monoclinic TaCo₂B in P2₁/c, #14, neutral missing tantalum atom (VTa), Ta-rich by r2SCAN => unrelaxed formation energy 5.09 eV
Hf3Te5 in P-3 by r2SCAN+rVV10 => energy of formation -0.94 eV/atom
Ag2InAlTe4 in I-4, holes by r2SCAN + spin-orbit coupling (remark: The undoped crystal's own electrons and holes change the coefficient by 10 μV/K or more up to 10¹⁸ per cm³ at 900 K, and the second set's often at heavier doping and lower temperature too. Those values hang on the gap, and on giving electrons and holes the same relaxation time. r2SCAN usually makes a gap too narrow. HSE06 gives these bands a gap of 1.32 eV) => Seebeck coefficient at 600 K (doping 1e+18 per cm³) 575 μV/K, Seebeck coefficient at 600 K (doping 1e+19 per cm³) 379 μV/K, Seebeck coefficient at 600 K (doping 1e+20 per cm³) 198 μV/K, Seebeck coefficient at 600 K (doping 1e+21 per cm³) 72 μV/K
B-type AlP3O9 in P21/c by r2SCAN => elastic constant (C46) -1.7 GPa